{"formula": "CaTiSiO5", "sg": "C2/c", "xc": "r2SCAN", "energy of cohesion [eV per atom]": 6.51}
{"formula": "rhombohedral Ga₃O₃(PO₄)", "sg": "No. 160", "case": "Sm incorporated on the Ga sublattice, Δμ at the growth limit of lowest defect ΔH_f", "xc": "r2SCAN with HSE06 band edges", "remark": "further charges may be stable", "midgap formation energy [eV]": 2.80}
{"formula": "tetragonal ScZr₂InB", "sg": "No. 123", "xc": "r2SCAN", "ħω_p (intraband, unscreened) [eV]": 2.87, "first (lowest) plasmon energy [eV]": 14.63, "solar absorptivity of the opaque material [%]": 51, "daylight transmittance of a 10 nm film [%]": 19, "width of the energy range where the principal components of Re ε differ in sign [eV]": 0.00, "avg. Im ε_inter for λ from 800 to 2500 nm": 9.9}
{"formula": "orthorhombic Ba₃Pd₄Bi₄", "sg": "No. 47", "xc": "r2SCAN+rVV10", "occupation n_5p per Ba atom": 6.0, "occupied Ba 5p band centre relative to E_F [eV]": -13.65, "occupation n_4d per Pd atom": 9.5, "occupied Pd 4d band centre relative to E_F [eV]": -2.57, "occupation n_6s per Bi atom": 1.8, "occupied Bi 6s band centre relative to E_F [eV]": -10.95}
{"formula": "orthorhombic RbMnO₄", "sg": "No. 62", "xc": "r2SCAN", "E_form [eV per atom]": -1.57}
{"formula": "tetragonal Mn₂PtGe", "sg": "No. 123", "xc": "HSE03", "frequency of the lowest Γ-point optical mode (negative values denote imaginary frequencies) [cm⁻¹]": 85.29}
{"formula": "tetragonal CaRhPt₂B", "sg": "No. 123", "xc": "r2SCAN", "real part of the dielectric constant at a wavelength of 633 nm": 1.8, "dielectric loss factor ε″ at 633 nm wavelength": 31}
{"formula": "orthorhombic Hf₂CuGe₄", "sg": "No. 63", "case": "(010) facet", "xc": "r2SCAN", "surface energy γ [J m⁻²]": 1.32}
{"formula": "tetragonal BaAc₂MnS₅", "sg": "No. 140", "xc": "r2SCAN+rVV10", "electric field gradient V_zz at Ba [×10²¹ V/m²]": -3.10, "quadrupole asymmetry parameter for barium": 0.00, "magnitude of the Ba quadrupole coupling constant [MHz]": 17.7, "max. NQR freq. (Ba) [MHz]": 8.85, "electric field gradient V_zz at Mn [×10²¹ V/m²]": -3.01, "quadrupole asymmetry parameter for manganese": 0.00}
{"formula": "Sr2Ag3Al4Sn", "sg": "P-4m2", "xc": "r2SCAN", "mean net atomic charge of Sr from Bader analysis [e]": 1.37, "mean net atomic charge of Ag from Bader analysis [e]": -1.59, "mean net atomic charge of Al from Bader analysis [e]": 0.80, "mean net atomic charge of Sn from Bader analysis [e]": -1.15}
{"formula": "monoclinic CaSeO₄·2H₂O", "sg": "No. 15", "xc": "r2SCAN+rVV10 and r2SCAN", "electron Fröhlich parameter α_e": 2.94, "binding energy of the electron polaron [meV]": 173, "m*_pol (electron) [m_e]": 1.1, "effective longitudinal optical phonon frequency [meV]": 57}
{"formula": "hexagonal ZnMoN₂", "sg": "No. 186", "case": "(10-10) facet, ZnMoN₂-terminated, with ZnMoN₂ beneath", "xc": "r2SCAN", "vacuum work function [eV]": 4.81}
{"formula": "triclinic Fe₈CoPt₅Ni₂", "sg": "No. 2", "case": "dopants on mutually distant sites", "xc": "r2SCAN", "shortest Co–Co distance [Å]": 4.463}
{"formula": "orthorhombic SrZn₂O₃", "sg": "No. 71", "case": "Al incorporated on the Zn sublattice", "xc": "HSE06", "(0/+1) defect level above the top of the valence band [eV]": 2.97, "(0/+1) defect level below the bottom of the conduction band [eV]": 0.01}
{"formula": "orthorhombic BiAlS₃", "sg": "No. 40", "xc": "r2SCAN+rVV10", "average Bader volume of Bi [Å^3]": 22.4, "average Bader volume of Al [Å^3]": 5.5, "average Bader volume of S [Å^3]": 33.5}
{"formula": "cubic TiNb₁₅", "sg": "No. 221", "case": "(110) biaxial strain, ε_∥ = +2.4%, ε_⊥ = 0", "xc": "r2SCAN", "N(E) within ~0.4 eV of E_F [states/eV per atom]": 1.470, "energy relative to the unstrained structure [meV/atom]": 22.61, "average in-plane stress (σ_xx + σ_yy)/2 (tensile > 0) [GPa]": 7.666}
{"formula": "monoclinic Au₅Ge", "sg": "No. 5", "xc": "r2SCAN", "R(450 nm) [%]": 56, "R(550 nm) [%]": 68, "R(633 nm) [%]": 70, "R(650 nm) [%]": 70}
{"formula": "rhombohedral ordered Ga₀.₆Al₀.₄P₀.₈Sb₀.₂", "sg": "No. 160", "xc": "PBEsol", "single-crystal elastic constant C44 [GPa]": 37.15, "Poisson's ratio (Hill)": 0.268, "H_V (empirical estimate) [GPa]": 6.209, "longitudinal sound speed in the polycrystalline material [km/s]": 5.781, "aggregate shear-wave velocity V_S [km/s]": 3.256, "θ_D from the mean sound velocity [K]": 386.2}
{"formula": "monoclinic FeGe", "case": "(31-1) facet", "xc": "r2SCAN", "surface energy γ [J m⁻²]": 1.38}
{"formula": "trigonal FeCrIrO₆", "sg": "No. 163", "xc": "r2SCAN+U", "average on-site force constant of Fe [N/m]": 146, "average on-site force constant of Cr [N/m]": 289, "average on-site force constant of Ir [N/m]": 630, "average on-site force constant of O [N/m]": 219}
{"formula": "rhombohedral CaLa₂HfO₆", "sg": "No. 146", "xc": "r2SCAN", "stiffness coefficient c11 [GPa]": 245, "stiffness coefficient c12 [GPa]": 118, "stiffness coefficient c13 [GPa]": 66.0, "stiffness coefficient c33 [GPa]": 127, "stiffness coefficient c44 [GPa]": 59.0, "stiffness coefficient c14 [GPa]": 1.8}
{"formula": "rhombohedral BaNi₂Sn", "sg": "No. 166", "xc": "r2SCAN", "R(450 nm) [%]": 44, "R(550 nm) [%]": 50, "R(633 nm) [%]": 48, "R(650 nm) [%]": 47}
{"formula": "rhombohedral BaNi₃P₇", "sg": "No. 160", "xc": "r2SCAN", "largest atomic magnetic moment [μ_B]": 0.65, "saturation magnetization [T]": 0.00, "absolute spin polarisation at the Fermi level [%]": 0.00, "ferromagnetic stabilization energy relative to the lowest competing magnetic order [meV per magnetic atom]": -14}
{"formula": "GeSb2Se2Te2", "sg": "R-3m", "xc": "MACE-MPA-0 (machine-learned potential)", "remark": "without LO-TO splitting", "highest Γ-point phonon frequency [cm⁻¹]": 155}